{"compound": "Zn3Ga2", "space_group": "P-3m1, No. 164", "method": "DFT-PBEsol", "unit cell volume (5 atoms) [Å³]": 85.60}
{"compound": "CaMg2H6", "space_group": "P4/mmm", "method": "PET-MAD-S 1.6 (machine-learned potential)", "unit cell volume (Z = 1) [Å³]": 106.0}
{"compound": "Ti3VC4", "space_group": "R-3m, No. 166", "method": "DFT-r2SCAN", "unit cell volume (hexagonal axes) [Å³]": 235.0, "number of atoms in the cell": 24, "volume per atom [Å³]": 9.790}
{"compound": "Cr2AlB2", "space_group": "Cmmm, No. 65", "method": "DFT-PBE", "conventional cell volume (10 atoms) [Å³]": 94.70}
{"compound": "NiCuTe", "space_group": "F-43m, No. 216", "method": "DFT-r2SCAN", "unit cell volume [Å³]": 197.7, "number of atoms in the cell": 12, "volume per atom [Å³]": 16.47}
{"compound": "hcp Y", "method": "DFT-PBE", "conventional cell volume (2 atoms) [Å³]": 65.70}
{"compound": "Ba4B11O20F", "space_group": "Cmc2_1, No. 36", "method": "DFT-r2SCAN", "unit cell volume [Å³]": 1760, "number of formula units Z": 4, "volume per atom [Å³]": 12.22}
{"compound": "Ag4Zn2Al", "space_group": "I4/mmm", "method": "vdW-DF-cx", "conventional cell volume [Å³]": 241.2, "number of atoms in the cell": 14}
{"compound": "Bi4O4TeS", "space_group": "Cmmm, No. 65", "method": "DFT-HSE06", "unit-cell volume (20 atoms) [Å³]": 378.0, "volume per atom [Å³]": 18.90}
{"compound": "KAg3S2", "space_group": "R-3m, No. 166", "method": "DFT-PBEsol", "unit cell volume (hexagonal axes) [Å³]": 404.3, "number of formula units Z": 3}
{"compound": "VNiSi", "space_group": "P-62m, No. 189", "method": "PET-OMat-S (machine-learned potential)", "remark": "not the ground state", "volume of the unit cell (9 atoms) [Å³]": 110.4}
{"compound": "Co10Ni3Pt3", "space_group": "Imm2, No. 44", "method": "MACE-MPA-0 (machine-learned potential)", "unit cell volume (32 atoms) [Å³]": 383.9}